Computed values

When BaSrMgSi2O7 (space group P21, no. 4) (T/K = 600) is calculated with DFT (r2SCAN), the frequency below which heat is carried in 100 nm grains (50%) is 59 cm-1 and the frequency below which heat is carried in 100 nm grains (90%) is 498 cm-1.